{"compound": "GaCd₅Cu₂S₈", "space_group": "P4̄2m, no. 111", "method": "r2SCAN", "volume of the conventional unit cell (16 atoms) [Å³]": 360.6}
{"compound": "TaAgO₃", "space_group": "R3̄c, no. 167", "method": "LDA", "conventional cell volume (hexagonal axes, Z = 6) [Å³]": 348.1}
{"compound": "ordered In₀.₅Ga₁.₅Sb", "space_group": "P3̄m1, no. 164", "method": "SevenNet-l3i5 (machine-learned potential)", "unit cell volume (6 atoms) [Å³]": 148.5}
{"compound": "IrCs₂FCl₅", "space_group": "I4mm, no. 107", "method": "r2SCAN", "volume of the unit cell [Å³]": 531.3, "number of formula units Z": 2, "volume per atom [Å³]": 29.52}
{"compound": "CdAs2", "space_group": "I4122", "method": "r2SCAN", "volume of the conventional unit cell [Å³]": 305.2, "number of formula units Z": 4, "volume per atom [Å³]": 25.43}
{"compound": "CdAg₂SiS₃Se", "space_group": "Cm, no. 8", "method": "r2SCAN+rVV10", "conventional cell volume [Å³]": 362.4, "number of atoms in the cell": 16}
{"compound": "Cu₂O", "space_group": "Pn3̄m, no. 224", "method": "rigid-ion Morse (force field)", "volume of the conventional unit cell [Å³]": 77.87, "number of atoms in the cell": 6}
{"compound": "ThNaKF₆", "space_group": "P3̄, no. 147", "method": "r2SCAN", "unit cell volume (Z = 2) [Å³]": 259.7}
{"compound": "alpha-PtNa₂O₃", "method": "r2SCAN", "conventional cell volume [Å³]": 536.6, "number of formula units Z": 8}
{"compound": "beta-Y₂Si₂O₇", "space_group": "C2/m, no. 12", "method": "LDA", "unit-cell volume (Z = 2) [Å³]": 278.0}
{"compound": "KMnP", "space_group": "P4/nmm", "method": "PBE", "cell volume (6 atoms) [Å³]": 166.7}
{"compound": "CsSbF₆", "space_group": "F4̄3m, no. 216", "method": "HSE06", "unit cell volume (Z = 4) [Å³]": 842.6, "volume per atom [Å³]": 26.33}
{"compound": "RuCsS₂", "space_group": "C2/m, no. 12", "method": "r2SCAN+rVV10", "conventional cell volume (Z = 4) [Å³]": 437.1, "volume per atom [Å³]": 27.32}
{"compound": "BaIn₂CaCl₆", "space_group": "R3, no. 146", "method": "PET-OMAD-S (machine-learned potential)", "unit-cell volume (hexagonal axes) [Å³]": 981.5, "number of atoms in the cell": 30}
{"compound": "IrSc₆O₁₂", "space_group": "R3̄, no. 148", "method": "r2SCAN", "volume of the conventional unit cell (hexagonal axes, 57 atoms) [Å³]": 644.7, "volume per atom [Å³]": 11.31}
{"compound": "CuSr₈N₂", "space_group": "C2/m, no. 12", "method": "r2SCAN+rVV10", "volume of the unit cell [Å³]": 932.8, "number of atoms in the cell": 22}
{"compound": "TiO₂", "space_group": "P3₂21, no. 154", "method": "GFN1-xTB (tight binding)", "unit-cell volume [Å³]": 153.2, "number of atoms in the cell": 9}
{"compound": "NbHg₂AgF₆", "space_group": "P3̄1m, no. 162", "method": "vdW-DF3-opt2", "unit cell volume (10 atoms) [Å³]": 162.1}
{"compound": "InYN2", "space_group": "R3m", "method": "PET-MAD-S 1.6+D3(BJ) (machine-learned potential)", "unit cell volume (hexagonal axes) [Å³]": 202.4, "number of atoms in the cell": 12}
{"compound": "ScInNAs", "space_group": "P3m1, no. 156", "method": "PBE", "cell volume V (4 atoms) [Å³]": 83.51}
{"compound": "PtO₂F", "space_group": "C222₁, no. 20", "method": "r2SCAN", "volume of the conventional unit cell [Å³]": 214.2, "number of atoms in the cell": 16}
{"compound": "C₈H₅ClAs₄", "space_group": "P1̄, no. 2", "method": "r2SCAN+D4", "unit cell volume (36 atoms) [Å³]": 551.0, "volume per atom [Å³]": 15.31}
{"compound": "Bi₂Sb₄SeTe₈", "space_group": "Cm, no. 8", "method": "HSE06+D3", "cell volume (30 atoms) [Å³]": 974.7}
{"compound": "Ta₂PbBa₃O₉", "space_group": "P6₃/mmc, no. 194", "method": "r2SCAN", "unit-cell volume (Z = 2) [Å³]": 506.5}